Dy3GaS6 [Cmc2_1] by r2SCAN shifted to the HSE06 gap => refractive index at 589 nm (along a) 2.57, refractive index at 589 nm (along b) 2.52, refractive index at 589 nm (along c) 2.57